We ran r2SCAN meta-GGA on Ga(SO4)F (P-1) and found that its Ga-projected ⟨ω_ph⟩ is 237 cm⁻¹, its S-projected ⟨ω_ph⟩ is 706 cm⁻¹, its O-projected ⟨ω_ph⟩ is 538 cm⁻¹ and its F-projected ⟨ω_ph⟩ is 339 cm⁻¹.
We ran r2SCAN meta-GGA on SrAl2TiO6 (C2/c) and found that its energy above the convex hull is 105 meV atom⁻¹, its E_coh is 6.35 eV atom⁻¹ and its density is 3.59 g/cm^3.
When face-centered cubic iridium is calculated with r2SCAN meta-GGA, the incompressibility is 380 GPa. When it is measured, the bulk modulus is 355 GPa (fcc, 300 K).
We ran r2SCAN meta-GGA on Mg4PtCuGe2 (P-6m2) and found that its V/N is 17.6 Å^3/atom.
We ran r2SCAN with hybrid band edges on an a-Nb0.9Si0.1O2.45/4H-SiC gate stack (remark: a learned potential made the glass; this method failed a lab check: barrier for electrons) and found that its conduction-band edge of the insulator above that of the semiconductor is -0.428 eV.
When TbY3S6 (P21/m) is calculated with r2SCAN shifted to the HSE06 gap (remark: 4f levels left out), the calculated onset–gap separation (E_onset − E_gap) is 0.63 eV, the photon energy at which the direct absorption coefficient reaches 10 μm⁻¹ is 3.71 eV, the absorption coefficient at 589 nm from direct transitions is 0.014 per μm and the limiting efficiency of a 0.5-micrometre-thick solar cell based on the direct absorption spectrum is 8.7 %.
When ScRhO3 (P21/c) is calculated with r2SCAN meta-GGA, the 3d orbital population per Sc atom (occupied states) is 1.2, the normalized first moment of the occupied Sc 3d projected density of states about the VBM is -4.37 eV, the 4d orbital population per Rh atom (occupied states) is 7.3, the normalized first moment of the occupied Rh 4d projected density of states about the VBM is -2.63 eV, the 2p orbital population per O atom (occupied states) is 4.9 and the normalized first moment of the occupied O 2p projected density of states about the VBM is -4.29 eV.
When holes in the valence band of CsLaCdTe3 (Cmcm) is calculated with HSE06 + spin-orbit coupling, the S at carrier concentration 1e+18 cm⁻³ and T = 600 K is 584 uV/K, the S at carrier concentration 1e+19 cm⁻³ and T = 600 K is 388 uV/K, the S at carrier concentration 1e+20 cm⁻³ and T = 600 K is 208 uV/K and the S at carrier concentration 1e+21 cm⁻³ and T = 600 K is 70 uV/K.
When ordered Mg2.5Zn0.5Ga2 (P4/mmm) is calculated with r2SCAN meta-GGA, the L* is 90, the CIELAB red-green coordinate a* is 14, the CIE 1976 b* coordinate is 7 and the CIE 1976 a,b chroma is 16.
When C19H14Cl2O2 (P-1) is calculated with r2SCAN+rVV10, the closest C–H contact distance is 1.07 angstrom, the minimum C–C interatomic distance is 1.20 angstrom, the closest C–O contact distance is 1.36 angstrom and the closest C–Cl contact distance is 1.74 angstrom.
We ran HSEsol on the (110) surface of Ta3W2Ru (P4/mmm) (6.8 Å film) (remark: doubtful: it includes the strain energy of another functional's geometry) and found that its surface energy is 3.53 J/m^2.
We ran HSE06 hybrid DFT on Rb2MgPa2Te6 (C2/m) and found that its calculated E_g^dir is 2.26 eV.